Computed values

In2O [Pa-3] by r2SCAN meta-GGA → unit cell volume (Z = 4) 328.0 Å³